DFT results

With r2SCAN+rVV10, we obtain for SrPtBi (P-6m2) a unit-cell volume (Z = 1) of 82.56 Å³.

With PET-OMat-S+D3(BJ) (machine-learned potential), we obtain for Sb2SSe2 (R-3m) a cell volume V (hexagonal axes) of 383.8 Å³ and a number of atoms in the cell of 15.

With MACE-MPA-0 (machine-learned potential), we obtain for CuHg3 (Fm-3m) a unit cell volume (16 atoms) of 339.1 Å³ and a volume per atom of 21.19 Å³.

Calculations on RbKDy2S4 (C2/m) with PBE yield a unit cell volume of 433.5 Å³ and a number of atoms in the cell of 16.

Calculations on MgZn2N2 (Pmma) with r2SCAN yield a cell volume of 118.0 Å³, a number of atoms in the cell of 10 and a volume per atom of 11.80 Å³.

With r2SCAN+rVV10, we obtain for CdSi5As2 (P-4m2) a cell volume of 174.7 Å³ and a number of atoms in the cell of 8.

With r2SCAN, we obtain for Mg4Zr5 (P63mc) a unit cell volume (54 atoms) of 1234 Å³.

With r2SCAN, we obtain for CoSi (cobalt monosilicide) (P6/mmm) a unit cell volume of 73.50 Å³, a number of atoms in the cell of 6 and a volume per atom of 12.25 Å³.

Calculations on SrAgSi3 (I4mm) with r2SCAN-L yield a unit cell volume of 199.0 Å³ and a number of formula units Z of 2.

With r2SCAN, we obtain for NbMo6S8 (P-1) a cell volume V of 562.2 Å³, a number of formula units Z of 2 and a volume per atom of 18.74 Å³.

With r2SCAN, we obtain for MoAlGe (P3212) a unit-cell volume of 134.3 Å³, a number of formula units Z of 3 and a volume per atom of 14.92 Å³.

With PET-MAD-S 1.6+D3(BJ) (machine-learned potential), we obtain for tetragonal potassium hydrogen fluoride a cell volume V (16 atoms) of 208.7 Å³.

Calculations on Al4TeSe2S (P3m1) with PBE+D3(BJ) yield a cell volume V of 201.0 Å³, a number of formula units Z of 1 and a volume per atom of 25.13 Å³.

Calculations on GeSb2Se5 (P2/m) with r2SCAN+rVV10 yield a unit cell volume of 908.2 Å³, a number of atoms in the cell of 32 and a volume per atom of 28.38 Å³.

Calculations on V6AlSn (P4/mmm) with r2SCAN yield a unit cell volume of 119.1 Å³, a number of atoms in the cell of 8 and a volume per atom of 14.89 Å³.

Calculations on TiW3 (P4/mmm) with PBEsol yield a volume of the conventional unit cell (4 atoms) of 62.17 Å³.